1. Li4Mn3Ti5O16 [Cm]: r²SCAN+U volume of the conventional unit cell 580.2 Å³, number of formula units Z 2, volume per atom 10.36 Å³
2. rhombohedral Li2HCl [R-3m]: GGA-PBEsol cell volume V (hexagonal axes, Z = 3) 153.9 Å³
3. tetragonal Ta4RhCo [P4/mcc]: r²SCAN conventional cell volume (12 atoms) 193.7 Å³, volume per atom 16.14 Å³
4. rhombohedral Ga7P5As2 [R3m]: PET-OMat-S (machine-learned potential) volume of the conventional unit cell (hexagonal axes, 42 atoms) 910.1 Å³, volume per atom 21.67 Å³
5. SrAs3 [C2/m]: r²SCAN volume of the unit cell (16 atoms) 407.9 Å³
6. orthorhombic LaPd5Al2 [Immm]: r²SCAN volume of the conventional unit cell (Z = 2) 281.8 Å³
7. tetragonal YGaN2 [P-4m2]: PET-MAD-S 1.6 (machine-learned potential) conventional cell volume 58.24 Å³, number of formula units Z 1
8. tetragonal MoIr [P4/mmm]: r²SCAN cell volume (2 atoms) 29.50 Å³
9. hexagonal Sc3Pd2In4 [P-6]: HISS+SOC volume of the unit cell (Z = 1) 182.7 Å³, volume per atom 20.30 Å³
10. Rb2MnI2Br4 [I4/mmm]: r²SCAN+U+rVV10 cell volume (18 atoms) 597.6 Å³
11. tetragonal YbNi2Si2 [I4/mmm]: HSE06 unit cell volume 150.0 Å³, number of atoms in the cell 10, volume per atom 15.00 Å³
12. trigonal Pd4Au3Ag2Cd3 [P-3m1]: GGA-PBEsol unit cell volume 198.8 Å³, number of atoms in the cell 12, volume per atom 16.57 Å³
13. Au7In2Ga2 [C2/m]: HSE06 unit cell volume 439.8 Å³, number of formula units Z 2
14. HfPSe [Immm]: optB88-vdW unit cell volume (Z = 4) 229.8 Å³, volume per atom 19.15 Å³
15. orthorhombic SnWO5 [Pmm2]: r²SCAN unit-cell volume (Z = 2) 196.3 Å³
16. rutile WO2: GGA-PBE unit cell volume 67.57 Å³, number of atoms in the cell 6